cubic Sc4RhIn12 (Im-3m) was studied in r2SCAN meta-GGA, where its In 5p orbital occupancy per atom equals 2.1 and its occupied In 5p band centre relative to E_F equals -3.38 eV.
trigonal AgGa(SeO4)2 (P-3) was studied in r2SCAN meta-GGA, where its Ag 4d orbital occupancy per atom equals 10, its normalized first moment of the occupied Ag 4d projected density of states about the VBM equals -0.64 eV, its Ga 4s orbital occupancy per atom equals 0.5, its normalized first moment of the occupied Ga 4s projected density of states about the VBM equals -7.91 eV, its Ga 4p orbital occupancy per atom equals 0.8 and its normalized first moment of the occupied Ga 4p projected density of states about the VBM equals -5.96 eV.
monoclinic ScPd4Sn (C2/m) was studied in r2SCAN meta-GGA, where its Sn 5p orbital occupancy per atom equals 2.8 and its occupied Sn 5p band centre relative to E_F equals -3.75 eV.
Within r2SCAN+U, triclinic MnF3 (manganic fluoride) (P-1) is found to have a Mn 3d orbital occupancy per atom of 4.7, a normalized first moment of the occupied Mn 3d projected density of states about the VBM of -3.89 eV, a F 2p orbital occupancy per atom of 5.6 and a normalized first moment of the occupied F 2p projected density of states about the VBM of -4.08 eV.
La4ZnSi (F-43m) was studied in r2SCAN meta-GGA, where its La 5d orbital occupancy per atom equals 2.3, its occupied La 5d band centre relative to E_F equals -1.25 eV, its La 4f orbital occupancy per atom equals 0.1, its occupied La 4f band centre relative to E_F equals -0.94 eV, its Zn 3d orbital occupancy per atom equals 10 and its occupied Zn 3d band centre relative to E_F equals -6.97 eV.
rhombohedral Tl4Ce3MnSe8 (R-3m) was studied in r2SCAN+rVV10, where its Mn 3d orbital occupancy per atom equals 5.3, its occupied Mn 3d band centre relative to E_F equals -3.18 eV, its Se 4p orbital occupancy per atom equals 4.6 and its occupied Se 4p band centre relative to E_F equals -2.37 eV.
Y2Sc3Sn4 (P21/c) was studied in r2SCAN meta-GGA, where its Y 4d orbital occupancy per atom equals 2.1, its occupied Y 4d band centre relative to E_F equals -1.99 eV, its Sc 3d orbital occupancy per atom equals 1.8, its occupied Sc 3d band centre relative to E_F equals -1.53 eV, its Sn 5s orbital occupancy per atom equals 1.4 and its occupied Sn 5s band centre relative to E_F equals -7.53 eV.
Within r2SCAN meta-GGA, tetragonal TiPd5Al4 (P4/mmm) is found to have a Ti 3d orbital occupancy per atom of 2.7, an occupied Ti 3d band centre relative to E_F of -1.69 eV, a Pd 4d orbital occupancy per atom of 9.3, an occupied Pd 4d band centre relative to E_F of -4.10 eV, an Al 3p orbital occupancy per atom of 2.2 and an occupied Al 3p band centre relative to E_F of -4.32 eV.
monoclinic Sc2NiSi (P2_1/m) was studied in r2SCAN meta-GGA, where its Sc 3d orbital occupancy per atom equals 1.8, its occupied Sc 3d band centre relative to E_F equals -1.91 eV, its Ni 3d orbital occupancy per atom equals 8.9, its occupied Ni 3d band centre relative to E_F equals -2.13 eV, its Si 3p orbital occupancy per atom equals 3.5 and its occupied Si 3p band centre relative to E_F equals -2.73 eV.
tetragonal Hf2Pd2AlSb (I-42d) was studied in r2SCAN meta-GGA, where its Hf 5d orbital occupancy per atom equals 2.9, its normalized first moment of the occupied Hf 5d projected density of states about the VBM equals -2.29 eV, its Pd 4d orbital occupancy per atom equals 9.1, its normalized first moment of the occupied Pd 4d projected density of states about the VBM equals -4.17 eV, its Al 3p orbital occupancy per atom equals 2.5 and its normalized first moment of the occupied Al 3p projected density of states about the VBM equals -2.00 eV.
CaPdO3 (P21/m) was studied in r2SCAN meta-GGA, where its Pd 4d orbital occupancy per atom equals 7.9, its normalized first moment of the occupied Pd 4d projected density of states about the VBM equals -4.07 eV, its O 2p orbital occupancy per atom equals 5.0 and its normalized first moment of the occupied O 2p projected density of states about the VBM equals -3.00 eV.
Sc2Pt5Ga (Pbam) was studied in r2SCAN meta-GGA, where its Ga 4p orbital occupancy per atom equals 2.5 and its occupied Ga 4p band centre relative to E_F equals -4.62 eV.
Within r2SCAN meta-GGA, trigonal PdPtBi2 (P-3m1) is found to have a Pd 4d orbital occupancy per atom of 9.3, an occupied Pd 4d band centre relative to E_F of -3.07 eV, a Pt 5d orbital occupancy per atom of 9.1, an occupied Pt 5d band centre relative to E_F of -3.39 eV, a Bi 6s orbital occupancy per atom of 1.8 and an occupied Bi 6s band centre relative to E_F of -11.11 eV.
Within r2SCAN+rVV10, rhombohedral CsPaAs2 (R-3m) is found to have a Cs 5p orbital occupancy per atom of 5.9, a normalized first moment of the occupied Cs 5p projected density of states about the VBM of -8.82 eV, a Pa 6d orbital occupancy per atom of 2.9, a Pa 5f orbital occupancy per atom of 1.6, a normalized first moment of the occupied Pa 5f projected density of states about the VBM of -0.51 eV and an As 4s orbital occupancy per atom of 1.5.
Within r2SCAN meta-GGA, monoclinic La2CuAu2 (C2/m) is found to have a La 5d orbital occupancy per atom of 2.2, an occupied La 5d band centre relative to E_F of -2.37 eV, a La 4f orbital occupancy per atom of 0.2, an occupied La 4f band centre relative to E_F of -2.25 eV, a Cu 3d orbital occupancy per atom of 9.7 and an occupied Cu 3d band centre relative to E_F of -2.99 eV.
tetragonal Au3GaSn2 (I4/mmm) was studied in r2SCAN meta-GGA, where its Au 5d orbital occupancy per atom equals 9.6, its occupied Au 5d band centre relative to E_F equals -4.90 eV, its Ga 4s orbital occupancy per atom equals 1.6, its occupied Ga 4s band centre relative to E_F equals -5.78 eV, its Ga 4p orbital occupancy per atom equals 1.9 and its occupied Ga 4p band centre relative to E_F equals -3.75 eV.
orthorhombic La3O2F5 (Pnma) was studied in r2SCAN meta-GGA, where its F 2p orbital occupancy per atom equals 5.5 and its normalized first moment of the occupied F 2p projected density of states about the VBM equals -3.22 eV.
tetragonal YCo9Si4 (I4/mcm) was studied in r2SCAN meta-GGA, where its Y 4d orbital occupancy per atom equals 2.2, its occupied Y 4d band centre relative to E_F equals -2.98 eV, its Co 3d orbital occupancy per atom equals 7.9, its occupied Co 3d band centre relative to E_F equals -2.44 eV, its Si 3p orbital occupancy per atom equals 3.1 and its occupied Si 3p band centre relative to E_F equals -4.47 eV.
orthorhombic Sr2Cu (Pnma) was studied in r2SCAN+rVV10, where its Cu 3d orbital occupancy per atom equals 9.9.
monoclinic Ba2RuO2Se2 (C2/m) was studied in r2SCAN meta-GGA, where its Ba 5p orbital occupancy per atom equals 5.9, its normalized first moment of the occupied Ba 5p projected density of states about the VBM equals -11.91 eV, its Ru 4d orbital occupancy per atom equals 6.4, its normalized first moment of the occupied Ru 4d projected density of states about the VBM equals -2.68 eV, its O 2p orbital occupancy per atom equals 5.1 and its normalized first moment of the occupied O 2p projected density of states about the VBM equals -2.92 eV.
Within r2SCAN meta-GGA, trigonal RbV2AsO8 (P-3) is found to have a Rb 4p orbital occupancy per atom of 6.0, a normalized first moment of the occupied Rb 4p projected density of states about the VBM of -7.82 eV, a V 3d orbital occupancy per atom of 2.9, a normalized first moment of the occupied V 3d projected density of states about the VBM of -2.86 eV, an As 4s orbital occupancy per atom of 0.6 and a normalized first moment of the occupied As 4s projected density of states about the VBM of -9.21 eV.
Within r2SCAN meta-GGA, La4NiGa (P21/m) is found to have a Ga 4s orbital occupancy per atom of 1.2, an occupied Ga 4s band centre relative to E_F of -5.71 eV, a Ga 4p orbital occupancy per atom of 2.2 and an occupied Ga 4p band centre relative to E_F of -1.11 eV.
tetragonal La3GaO (P4/mmm) was studied in r2SCAN meta-GGA, where its Ga 4p orbital occupancy per atom equals 1.9, its occupied Ga 4p band centre relative to E_F equals -1.55 eV, its O 2p orbital occupancy per atom equals 4.7 and its occupied O 2p band centre relative to E_F equals -5.02 eV.
cubic YNi4In (F-43m) was studied in r2SCAN meta-GGA, where its Y 4d orbital occupancy per atom equals 2.5, its occupied Y 4d band centre relative to E_F equals -2.90 eV, its Ni 3d orbital occupancy per atom equals 8.9, its occupied Ni 3d band centre relative to E_F equals -1.83 eV, its In 5s orbital occupancy per atom equals 1.2 and its occupied In 5s band centre relative to E_F equals -6.58 eV.
Within r2SCAN+rVV10, PbU2Se5 (P21/c) is found to have a Se 4p orbital occupancy per atom of 4.4 and a normalized first moment of the occupied Se 4p projected density of states about the VBM of -2.62 eV.
Within r2SCAN meta-GGA, orthorhombic La3Pd2Cu9 (Immm) is found to have a La 5d orbital occupancy per atom of 2.5, an occupied La 5d band centre relative to E_F of -2.67 eV, a La 4f orbital occupancy per atom of 0.2, an occupied La 4f band centre relative to E_F of -2.23 eV, a Pd 4d orbital occupancy per atom of 9.4 and an occupied Pd 4d band centre relative to E_F of -3.17 eV.
Within r2SCAN meta-GGA, Sc2Pd4GaSn (R-3m) is found to have a Sc 3d orbital occupancy per atom of 1.7, an occupied Sc 3d band centre relative to E_F of -2.74 eV, a Pd 4d orbital occupancy per atom of 9.3, an occupied Pd 4d band centre relative to E_F of -3.58 eV, a Ga 4s orbital occupancy per atom of 1.2 and an occupied Ga 4s band centre relative to E_F of -7.05 eV.
Within r2SCAN meta-GGA, orthorhombic Y12Cu5Sn (Immm) is found to have an Y 4d orbital occupancy per atom of 2.1, an occupied Y 4d band centre relative to E_F of -1.44 eV, a Cu 3d orbital occupancy per atom of 9.7, an occupied Cu 3d band centre relative to E_F of -3.43 eV, a Sn 5s orbital occupancy per atom of 1.4 and an occupied Sn 5s band centre relative to E_F of -7.65 eV.
Within r2SCAN+rVV10, tetragonal Ba5Bi2O2 (P4/mmm) is found to have a Ba 5p orbital occupancy per atom of 5.9, a normalized first moment of the occupied Ba 5p projected density of states about the VBM of -13.32 eV, a Bi 6s orbital occupancy per atom of 1.8, a normalized first moment of the occupied Bi 6s projected density of states about the VBM of -9.54 eV, a Bi 6p orbital occupancy per atom of 4.8 and a normalized first moment of the occupied Bi 6p projected density of states about the VBM of -1.05 eV.
Within r2SCAN+rVV10, rhombohedral Li4Sc3NpTe8 (R-3m) is found to have a Sc 3d orbital occupancy per atom of 1.6, a normalized first moment of the occupied Sc 3d projected density of states about the VBM of -2.74 eV, a Np 6d orbital occupancy per atom of 2.2, a Np 5f orbital occupancy per atom of 4.2, a normalized first moment of the occupied Np 5f projected density of states about the VBM of -0.92 eV and a Te 5s orbital occupancy per atom of 1.7.
Within r2SCAN meta-GGA, rhombohedral Ni2Ge3S3 (R-3) is found to have a Ni 3d orbital occupancy per atom of 8.7, an occupied Ni 3d band centre relative to E_F of -2.96 eV, a Ge 4s orbital occupancy per atom of 1.6, an occupied Ge 4s band centre relative to E_F of -8.63 eV, a Ge 4p orbital occupancy per atom of 2.3 and a S 3p orbital occupancy per atom of 4.5.
tetragonal Sr2Sn2Bi (P4/mbm) was studied in r2SCAN+rVV10, where its Sn 5s orbital occupancy per atom equals 1.6, its occupied Sn 5s band centre relative to E_F equals -7.09 eV, its Sn 5p orbital occupancy per atom equals 3.4, its occupied Sn 5p band centre relative to E_F equals -1.89 eV, its Bi 6s orbital occupancy per atom equals 1.9 and its occupied Bi 6s band centre relative to E_F equals -10.84 eV.